Q: What does r2SCAN+rVV10 and r2SCAN give for AsS2 in C2?
A: The elastic constant (C46) is -4.1 GPa.

Task: estimate the r2SCAN meta-GGA result for intermetallic BaPt4Ga4 in P42/nmc.
Answer: reflectance (450 nm) 52 %, reflectance (550 nm) 63 %, reflectance (633 nm) 63 % and reflectance (650 nm) 63 %

Q: What does HSE06 hybrid DFT give for the (100) surface of AgSn in I4/m (5.3 Å film)?
A: The work function is 4.49 eV.

Task: estimate the r2SCAN+U and HSE06 result for silver nickel scandium fluoride (Ag2NiScF7) in Imm2.
Answer: highest polar longitudinal frequency 593 cm-1

Q: What does r2SCAN meta-GGA give for Co2GaGe in P4/mmm?
A: The mean spins with what they induce (Co) is 0.72 μB.

Q: What does GGA-PBEsol give for manganese silicide (Mn3Si) in Fm-3m?
A: The plasma energy (carriers by spin, majority) is 2.9 eV, the states at Fermi level (carriers by spin, majority) is 0.96 per eV per atom, the electron phonon coupling lambda (carriers by spin, majority) is 0.77 and the transport electron phonon coupling (carriers by spin, majority) is 0.86.

Q: What does r2SCAN meta-GGA give for silicon magnesium potassium oxide glass (Mg/(Si+Mg+K) = 0.35, K/(Si+Mg+K) = 0.09) (remark: a learned potential made the glass)?
A: The static dielectric constant is 6.417.

Q: What does r2SCAN meta-GGA give for a (10-14)-oriented BeSSi2 surface in R3m?
A: The surface energy is 1.08 J/m2.